Simulation summary

tetragonal rubidium indium oxide (RbInO$_{2}$) (I$\bar{4}$2d) | r2SCAN+rVV10 | magnetic moment 0.00 μB per formula unit
KMoF4 (C2/m) | DFT-r2SCAN | magnetic moment 0.00 μB per formula unit
orthorhombic VCl$_{2}$I$_{2}$ (Cmmm) | rev-vdW-DF2 (remark: another spin order may be lower) | magnetic moment 1.0 μB per formula unit
ZnGa2TiN4 (P-42m) | DFT-r2SCAN | magnetic moment 0.00 μB per formula unit
In10IrS10 (Pbam) | r2SCAN+rVV10 | magnetic moment 0.96 μB per formula unit
monoclinic cesium potassium iron oxide (Cs$_{2}$K$_{4}$Fe$_{2}$O$_{5}$) (C2/m) | DFT-r2SCAN | magnetic moment 0.00 μB per formula unit
Th2PtAg2Hg (P-6m2) | DFT-r2SCAN | magnetic moment 0.00 μB per formula unit
hexagonal rubidium osmium niobium oxide (Rb$_{2}$OsNbO$_{6}$) (P6$_{3}$mc) | DFT-r2SCAN | magnetic moment 0.00 μB per formula unit
tetragonal copper zinc aluminum telluride (CuZn$_{2}$AlTe$_{4}$) (I$\bar{4}$2m) | HSE06+D3 | magnetic moment 0.00 μB per formula unit
triclinic CuWO$_{4}$ (P$\bar{1}$) | r2SCANh (remark: in its own antiferromagnetic order) | magnetic moment 0.00 μB per formula unit
triclinic KB$_{2}$PO$_{6}$ (P1) | DFT-r2SCAN | magnetic moment 0.00 μB per formula unit
orthorhombic intermetallic Fe$_{2}$Zn (Fmmm) | DFT-r2SCAN | magnetic moment 5.39 μB per formula unit
tetragonal intermetallic Mn$_{3}$Pd$_{4}$In (I4/mmm) | mBEEF (remark: not the ground state) | magnetic moment 13.74 μB per formula unit
hexagonal Th$_{5}$SiSb$_{3}$ (P6$_{3}$/mcm) | r2SCAN+rVV10 | magnetic moment 0.00 μB per formula unit
cubic strontium iridium oxide (Sr$_{2}$Ir$_{3}$O$_{9}$) (I23) | DFT-r2SCAN | magnetic moment 2.00 μB per formula unit
hexagonal intermetallic K$_{2}$Au$_{7}$Cd$_{12}$ (P$\bar{6}$) | DFT-r2SCAN | magnetic moment 0.00 μB per formula unit
orthorhombic zinc beryllium telluride (ZnBeTe$_{2}$) (Cmmm) | DFT-r2SCAN | magnetic moment 0.00 μB per formula unit
monoclinic hafnium vanadium oxide (HfVO$_{4}$) (P2$_{1}$) | HSE03 (remark: another spin order may be lower) | magnetic moment 1.00 μB per formula unit
triclinic VCr$_{3}$Se$_{3}$S$_{3}$ (P1) | DFT (LDA) (remark: not the ground state) | magnetic moment 10.86 μB per formula unit
monoclinic thallium molybdenum chloride (TlMoCl$_{4}$) (C2/c) | r2SCAN+rVV10 | magnetic moment 0.00 μB per formula unit
tetragonal intermetallic SrCu$_{2}$Al$_{9}$ (I4$_{1}$/amd) | DFT-r2SCAN | magnetic moment 0.00 μB per formula unit
cubic barium osmium aluminum oxide (Ba$_{2}$OsAlO$_{6}$) (Fm$\bar{3}$m) | LAK (remark: not the ground state; doubtful: a missing or small moment may come from starting with too little spin, or none) | magnetic moment 0.00 μB per formula unit
LiVF6 (Fm-3m) | DFT-PBE | magnetic moment 0.00 μB per formula unit
trigonal strontium lanthanum titanium oxide (Sr$_{2}$LaTi$_{3}$O$_{9}$) (P$\bar{3}$c1) | DFT-r2SCAN | magnetic moment 0.00 μB per formula unit
trigonal barium lead iron oxide (Ba$_{3}$PbFe$_{2}$O$_{9}$) (P$\bar{3}$m1) | r2SCAN+U | magnetic moment 8.00 μB per formula unit
orthorhombic tantalum nickel silicide (TaNiSi) (Pnma) | DFT-r2SCAN | magnetic moment 0.00 μB per formula unit
Fe4IrMnSi2 (P-4m2) | DFT-HSE06 | magnetic moment 12.90 μB per formula unit
tetragonal niobium nickel silicide (Nb$_{4}$NiSi) (P4/mcc) | DFT-r2SCAN | magnetic moment 0.00 μB per formula unit
Ti4MnTe4 (I4/m) | DFT-r2SCAN (remark: another spin order may be lower) | magnetic moment 1.49 μB per formula unit
orthorhombic Sr$_{2}$Sb$_{2}$O$_{7}$ (Imma) | DFT-HSE06 | magnetic moment 0.00 μB per formula unit
LiBF4 (Cc) | DFT-r2SCAN | magnetic moment 0.00 μB per formula unit
rhombohedral tantalum vanadium sulfide (TaVS$_{2}$) (R$\bar{3}$m) | TPSS (remark: doubtful; another spin order may be lower) | magnetic moment 0.88 μB per formula unit